monoclinic HfSi2O6 (space group #15), temperature: 300, grain: 20 / Boltzmann equation in PET-MAD, on a structure that the potential relaxed and DFT didn't / direction-averaged κL for 20 nm grains at room temperature from the phonon BTE with an MLIP 3.71 W/m-K